DFT results

With r2SCAN+rVV10, we obtain for germanium monoxide (space group Pnma, #62) a volume of the unit cell of 122.6 Å³ and a number of formula units Z of 4.
Calculations on Ba₃Co₁₀O₁₇ (space group R-3m, #166) with r2SCAN+U yield a volume of the unit cell (hexagonal axes) of 1001 Å³ and a number of atoms in the cell of 90.
With MACE-MPA-0 (machine-learned potential), we obtain for WMoSi4 (space group C2/m) a volume of the unit cell of 162.4 Å³, a number of formula units Z of 2 and a volume per atom of 13.53 Å³.
With DFT (r2SCAN), we obtain for Y2ScAlO6 (space group P4/mmm) a volume of the unit cell of 113.5 Å³ and a number of formula units Z of 1.
Calculations on HfPdGa (space group P-62m, #189) with DFT (r2SCAN) yield a volume of the unit cell (9 atoms) of 153.6 Å³ and a volume per atom of 17.07 Å³.
With SevenNet-l3i5 (machine-learned potential), we obtain for La₃YSc₄Sb₄ (space group I4mm, #107) a volume of the unit cell (24 atoms) of 676.2 Å³.
Calculations on Mn₂Fe₂N (space group P4/mmm, #123) with MS-B86bl yield a volume of the unit cell (Z = 1) of 58.03 Å³.
Calculations on PbLu₃V₄O₁₆ (space group I-42m, #121) with DFT (r2SCAN) yield a volume of the unit cell of 1254 Å³ and a number of formula units Z of 4.
With SevenNet-0 (machine-learned potential), we obtain for Ti₆CuSe₂ (space group P-62m, #189) a volume of the unit cell of 144.1 Å³ and a number of atoms in the cell of 9.
Calculations on Al3PAsSb (space group Imm2) with rev-vdW-DF2 yield a volume of the unit cell (12 atoms) of 295.3 Å³ and a volume per atom of 24.61 Å³.
Calculations on Ba₂SbO₄ (space group I4/mmm, #139) with DFT (PBEsol) yield a volume of the unit cell (14 atoms) of 237.3 Å³.
With MACE-MPA-0 (machine-learned potential), we obtain for WNiCoCu (space group F-43m, #216) a volume of the unit cell (16 atoms) of 197.7 Å³ and a volume per atom of 12.35 Å³.
With DFT (r2SCAN), we obtain for GaPaSe₄ (space group I4₁/a, #88) a volume of the unit cell (Z = 4) of 591.1 Å³.
Calculations on NbCrCSi (space group Pmm2, #25) with DFT-LDA yield a volume of the unit cell (Z = 1) of 47.31 Å³ and a volume per atom of 11.83 Å³.
With DFT (r2SCAN), we obtain for In₅Ga₆Sn (space group C2/m, #12) a volume of the unit cell of 536.2 Å³ and a number of atoms in the cell of 24.
Calculations on α-silver(II) fluoride (space group Pbca, #61) with PBE+D3(BJ) yield a volume of the unit cell (12 atoms) of 173.0 Å³.
With DFT (r2SCAN), we obtain for low-temperature Ni₃Sn₂ a volume of the unit cell of 297.0 Å³ and a number of atoms in the cell of 20.
Calculations on NbWMoS₆ (space group P3m1, #156) with HSE06+D3(BJ) yield a volume of the unit cell (Z = 1) of 152.5 Å³.
Calculations on CaAu₆Si₂ (space group I4/mmm, #139) with DFT (r2SCAN) yield a volume of the unit cell (Z = 2) of 329.9 Å³.
With GFN1-xTB (tight binding), we obtain for tungsten (space group Cccm, #66) a volume of the unit cell (12 atoms) of 208.4 Å³.
With hybrid DFT (HSE06), we obtain for NaGaO2 (space group R-3m) a volume of the unit cell (hexagonal axes) of 122.9 Å³, a number of formula units Z of 3 and a volume per atom of 10.24 Å³.
Calculations on BaBiAsB₂O₇ (space group R3, #146) with r2SCAN+D3(BJ)-ATM yield a volume of the unit cell (hexagonal axes) of 482.9 Å³ and a number of atoms in the cell of 36.
With DFT (r2SCAN), we obtain for GaAlN₂ (space group P3m1, #156) a volume of the unit cell of 87.13 Å³ and a number of formula units Z of 2.
With rVV10, we obtain for SnPbCd₂Br₄I₄ (space group P-1, #2) a volume of the unit cell of 430.6 Å³, a number of formula units Z of 1 and a volume per atom of 35.89 Å³.